Simulation summary

| compound | space group | theory | result |
|---|---|---|---|
| GaLa₂Ni₂ | Cmmm | r²SCAN | resistivity times mean free path along worst axis 29.1 ×10⁻¹⁶ Ω m² |
| Ga₄V₅ | I4/mmm | r²SCAN | resistivity times mean free path along worst axis 31.4 ×10⁻¹⁶ Ω m² |
| Fe₃Rh₂ | I4/mmm | r²SCAN | resistivity times mean free path along worst axis 11.0 ×10⁻¹⁶ Ω m²; spin polarisation of current 69 % |
| Co₅MnZn₂ | I4/mmm | r²SCAN | resistivity times mean free path along worst axis 36.0 ×10⁻¹⁶ Ω m² |
| Pd₂Sn | P6₃/mmc | r²SCAN | resistivity times mean free path along worst axis 13.2 ×10⁻¹⁶ Ω m² |
| Ga₅MgZn₄ | C2/m | r²SCAN | resistivity times mean free path along worst axis 21.0 ×10⁻¹⁶ Ω m² |
| Ac2Au4ZnSi3 | P-4m2 | r²SCAN | resistivity times mean free path along worst axis 28.2 ×10⁻¹⁶ Ω m² |
| Mg4CuZn | I422 | r²SCAN | resistivity times mean free path along worst axis 13.0 ×10⁻¹⁶ Ω m² |
| LaNiRh | P-6m2 | r²SCAN | resistivity times mean free path along worst axis 50.5 ×10⁻¹⁶ Ω m² |
| Ca₂Ga₃MgZn₄ | P-4m2 | r²SCAN | resistivity times mean free path along worst axis 15.1 ×10⁻¹⁶ Ω m² |
| Ag₂Pd₂Sr₅ | Cmce | r²SCAN | resistivity times mean free path along worst axis 34.7 ×10⁻¹⁶ Ω m² |
| MoCoZn | I4mm | r²SCAN | resistivity times mean free path along worst axis 46.9 ×10⁻¹⁶ Ω m² |
| Au₃Ba₃P₂ | Cmcm | r2SCAN+rVV10 | resistivity times mean free path along worst axis 220 ×10⁻¹⁶ Ω m² |
| Ca₆Pt₅ | Immm | r²SCAN | resistivity times mean free path along worst axis 32.4 ×10⁻¹⁶ Ω m² |
| Pd₅Si | C2/m | r²SCAN | resistivity times mean free path along worst axis 12.8 ×10⁻¹⁶ Ω m² |
| AuMg₆Pd | I4/mmm | r²SCAN | resistivity times mean free path along worst axis 14.3 ×10⁻¹⁶ Ω m² |